Simulation summary

Crystal; Symmetry; Theory; Remark; Epl of the lowest plasmon mode (best-conducting or average polarization) [eV]
MnSb7; R-3m; r2SCAN, for the best-conducting or the mean polarisation; -; 15.49
Bi2GaI4; P-421m; r2SCAN, for the best-conducting or the mean polarisation; above a zero of ε1 at 0.66 eV that is too damped to count; 16.31